Calculated properties

krieselite (Al2GeO4F2), vacant O site, site 4c at 0.03 0.25 0.28, in the growth that favours it most by r2SCAN with HSE06 band edges (remark: further charges may be stable) -> ΔEf(q = +2) with the Fermi energy at the VBM -3.32 eV, ΔEf(q = +1) with the Fermi energy at the VBM -0.80 eV, ΔEf(q = 0) with the Fermi energy at the VBM 1.66 eV
α-Si3N4, Zn interstitial by HSE06 -> ZPL of the conduction-band-to-defect transition (initial charge state +2) 3.42 eV, dFC (electron capture, initial charge state +2) 1.05 eV, mean phonon energy ħω for electron capture at q = +2 65 meV, Huang–Rhys factor (lower bound) for electron capture in the +2 charge state 16.1, classical electron capture barrier ΔEb (initial charge +2) 1.33 eV, PL peak position for radiative electron capture by the +2 charge state 2.37 eV
SmPd2As2 (space group I4/mmm) by r2SCAN -> volume-normalized absorption cross section of a small nanosphere in water (400–700 nm) 18 μm²/μm³, volume-normalized absorption cross section of a small nanosphere in water (700–1350 nm) 6.4 μm²/μm³
Pnma CaMnO3(010) on Pm-3m SrMnO3(100) by r2SCAN+rVV10 -> work of separation W_sep 2.92 J/m², shortest film–substrate distance 1.87 angstrom, interface dipole 0.152 eV
In2VCl2F2 (space group C2/m) by r2SCAN+U+rVV10 -> 3p-projected electron count per Cl site in the occupied bands 5.5, occupied Cl 3p band centre relative to the VBM -4.16 eV, 2p-projected electron count per F site in the occupied bands 5.6, occupied F 2p band centre relative to the VBM -6.04 eV
Ga3AlN2As2 (space group Cm) by PET-OMAD-S (machine-learned potential) -> lowest zone-center optical phonon frequency (negative if imaginary) 55.50 1/cm
Sm2Re3Si5 (space group P4/mnc) by r2SCAN -> partial DOS of Sm 5d states at EF per eV and Sm atom 0.36, partial DOS of Re 5d states at EF per eV and Re atom 0.64, partial DOS of Si 3p states at EF per eV and Si atom 0.12
Ag2Au3Sn2 (space group P-1) by r2SCAN -> heat of formation 0.00 eV/atom
RbAgSiF6 (space group P312) by PBEsol (remark: without LO-TO splitting) -> highest phonon wavenumber at q = 0 (without LO–TO splitting) 694 1/cm
Ca2SrWO6 (space group C2/m) by PBEsol -> bulk modulus B0 114 GPa
Ba3ScTe5 (space group P63/mcm) by r2SCAN + spin-orbit coupling (remark: The undoped crystal's own electrons and holes change the coefficient by 10 μV/K or more up to 10²⁰ per cm³ at 300 K, up to 10²¹ at 600 K and up to 10²¹ at 900 K, and the second set's often at heavier doping and lower temperature too. Those values, of which some even have their sign reversed, hang on the overlap, and on giving electrons and holes the same relaxation time. r2SCAN can close a real gap. HSE06 gives these bands no gap) -> ratio of electrical conductivity to relaxation time at 300 K without doping 140 ×10¹⁸ per Ω m s, ratio of electrical conductivity to relaxation time at 600 K without doping 140 ×10¹⁸ per Ω m s, ratio of electrical conductivity to relaxation time at 900 K without doping 140 ×10¹⁸ per Ω m s
CsI2Br (space group Pnma) by r2SCAN+rVV10 -> square root of the per-axis mean-square displacement (MSD) of Cs at 0 K 0.053 angstrom, square root of the per-axis mean-square displacement (MSD) of I at 0 K 0.051 angstrom, square root of the per-axis mean-square displacement (MSD) of Br at 0 K 0.058 angstrom
MgTi3O6 (space group R-3) by r2SCAN+U -> Pugh's ductility index (B/G) 1.72, longitudinal acoustic velocity 8.24 km s⁻¹, vt 4.72 km s⁻¹, average elastic wave velocity vm 5.24 km s⁻¹, Debye temperature 704 K, κ_min 2.0 W/mK
Cu2SnO3 (1 0 0) surface (space group Imm2), top layer Cu2SnO3, then Cu2SnO3 by r2SCAN -> isotropic surface stress f (tensile positive) 2.4 N/m
Zn2SeS (space group P3m1), N atom occupying a Se lattice site by r2SCAN with HSE06 band edges -> ε(0/−) − Ev 0.13 eV, Ec − ε(0/−) 2.53 eV
β-ZrNBr, C atom occupying a N lattice site by r2SCAN+rVV10 with HSE06 band edges (remark: further charges may be stable) -> ε(3+/2+) − Ev 0.25 eV, Ec − ε(3+/2+) 2.11 eV, ε(2+/0) − Ev 0.89 eV, Ec − ε(2+/0) 1.47 eV, ε(0/−) − Ev 0.90 eV, Ec − ε(0/−) 1.47 eV